Computed values

We ran r2SCAN+SOC on AgScSeTe [R3̄m, rhombohedral] and found that its unit cell volume (hexagonal axes) is 596.5 Å³ and its number of formula units Z is 6.
We ran DFT (PBEsol) on SnGa₂Cr₁₂ [I4/m, tetragonal] and found that its unit cell volume (Z = 2) is 360.5 Å³.
We ran r2SCAN+rVV10 on Ba₂HOAt [C2/m, monoclinic] and found that its unit cell volume is 578.6 Å³, its number of formula units Z is 4 and its volume per atom is 28.93 Å³.
We ran DFT (PBE) on HoIn3 [Pm-3m] and found that its unit cell volume is 99.72 Å³ and its number of formula units Z is 1.
We ran DFT (PBE) on WP (tungsten monophosphide) [P6₃mc, hexagonal] and found that its unit cell volume (Z = 2) is 65.64 Å³ and its volume per atom is 16.41 Å³.
When InLu₃S₂O₄ [P1, triclinic] is calculated with DFT (PBEsol), the unit cell volume (Z = 2) is 334.4 Å³.
When Ti₂SiGe [P6̄m2, hexagonal] is calculated with DFT (PBEsol), the unit cell volume (4 atoms) is 67.65 Å³.
We ran r2SCAN meta-GGA on TlCdNd [P6₃/mmc, hexagonal] and found that its unit cell volume is 161.0 Å³ and its number of formula units Z is 2.
We ran PET-OMat-S (machine-learned potential) on Ta₄Ti₃ZrSi₄ [I4mm, tetragonal] and found that its unit cell volume is 412.0 Å³ and its number of formula units Z is 2.
When PbWHf₂ [P4/mmm, tetragonal] is calculated with DFT (PBEsol), the unit cell volume is 80.04 Å³ and the number of atoms in the cell is 4.
We ran DFT (PBEsol) on Ru₂Co [P3̄m1, trigonal] and found that its unit cell volume (3 atoms) is 37.34 Å³.
When Cm₂Cu₂I [P6̄m2, hexagonal] is calculated with r2SCAN+rVV10, the unit cell volume (5 atoms) is 124.5 Å³ and the volume per atom is 24.89 Å³.
When PbSnSeTe [Pm, monoclinic] is calculated with PET-MAD-S 1.6 (machine-learned potential), the unit cell volume (4 atoms) is 128.1 Å³ and the volume per atom is 32.02 Å³.
When Y₂Ba₃S₆ [I4/mmm, tetragonal] is calculated with PET-OMAD-S (machine-learned potential), the unit cell volume is 646.8 Å³ and the number of atoms in the cell is 22.
When Pb2MgSnTe4 [P4mm] is calculated with r2SCAN meta-GGA, the unit cell volume (8 atoms) is 259.2 Å³.
We ran PET-OMat-S (machine-learned potential) on VZr₂HfO₈ [P4̄m2, tetragonal] and found that its unit cell volume (12 atoms) is 132.5 Å³.